Calculated properties

Compound	Symmetry	Theory	Total spin moment per formula unit [μB]
Ba7Hf4O13(O2)2	P21/c	r²SCAN+rVV10	0.00